First-principles data

With r2SCAN meta-GGA, we obtain for NiAs-type MgTe (P63/mmc) (+1% biaxial strain in the (0001) plane) (remark: without LO-TO splitting) a highest Γ-point phonon frequency of 305 cm-1.
Calculations on the (001) surface of K3Os(SO2)(CN)4·H2O (P-1) (ending in H (out of NH) over H, O, 2 K, 2 N, O, 2 C, N (out of NH) and S) with r2SCAN+rVV10 yield a surface formation energy of 0.38 J m-2.